Computed values

HSE12s run on RuAu7 in I4/mmm finished: total magnetic moment per formula unit = 0.00 μB
r2SCAN+U run on Ba2Cu2FeF11 in P32 finished: net magnetic moment = 0.00 μB per formula unit
r2SCAN+U run on Ba4CrO5 in P4/nmm finished: net magnetic moment = 0.00 μB per formula unit
LDA run on Co3Ir3Al5Ge in Cmm2 (remark: another spin order may be lower) finished: total magnetic moment = 1.01 μB per formula unit
r2SCAN run on SnGe9 in I-4 finished: net magnetic moment = 0.00 μB/formula unit
HSE06 run on Be5Si2N6 in Cm finished: magnetic moment per formula unit = 0.00 μB
WC run on CrGeO4 in I41md finished: magnetic moment = 2.00 μB per formula unit
r2SCAN run on hexagonal MnCoSi finished: total spin moment per formula unit = 0.00 μB